Calculated properties

crystal, symmetry, functional, remark, magnetic moment [μB per formula unit]
CoRhAl, F-43m, DFT (PBEsol), another spin order may be lower, 2.00
RuTa3C3, P4/mmm, DFT (r2SCAN), -, 0.00
Ag8Pt, I4/mmm, DFT (r2SCAN), -, 0.00
Mn2YGeSi, I4mm, DFT (r2SCAN), -, 0.00
Na3Fe2(PO4)3, C2/c, r²SCAN+U, -, 0.00
Hf2B3Bi, P-3m1, DFT (r2SCAN), -, 0.00
BiTh2AsN2, Amm2, r²SCAN+rVV10, -, 0.00
CrVO3, R3c, r²SCAN+U, the magnetic order is undecided, 0.00
ZnY2, Pnma, DFT (r2SCAN), -, 0.00
AlLiSi2O6, I-42d, r²SCAN+D4, -, 0.00
Zr5Te4, I4/m, DFT (r2SCAN), -, 0.00
Ni5Pt7, C2, DFT (r2SCAN), -, 7.12
PdPt2Ni9, P4/mmm, revTPSS, -, 7.32
NiIrMnV, Pmmm, DFT (LDA), -, 0.92
Bi4Ti3Cs, R-3m, r²SCAN+rVV10, -, 0.00
FeNi, Pm-3m, MS-B86bl, -, 3.64
CaGe2O5, Pbam, DFT (r2SCAN), -, 0.00
Cs2MgBr4, Pnma, r²SCAN+rVV10, -, 0.00
Na3BP2, P21/c, r²SCAN+rVV10, -, 0.00
Ba4Co2O7, Cmce, PBE+U, -, 0.00
manganese(II) fluoride, P-31m, r²SCAN+U+rVV10, -, 1.67
Ir3Ba4O10, Cmce, DFT (r2SCAN), the magnetic order is undecided, 1.00
VTiNb2O8, Cm, DFT (LDA), another spin order may be lower, 2.10
HgAg2GeSe3S, Cm, r²SCAN+rVV10, -, 0.00
Ga2Pt3Ba, P6/mmm, DFT (r2SCAN), -, 0.00
MgCu4O5, R-3m, DFT (PBE), another spin order may be lower, 1.12
Pt2Ir3P2, Pmmm, r²SCAN+rVV10, -, 0.00
La3BeCrS7, P63, DFT (r2SCAN), -, 0.00
WLiNaO4, I212121, DFT (r2SCAN), -, 0.00
Li2NiMoO4, P2/c, r²SCAN+U, -, 0.00
Nb4V3Cr3Si2, P-6m2, DFT (r2SCAN), -, 0.00
VMnLiO4, Pc, r²SCAN+U, -, 0.00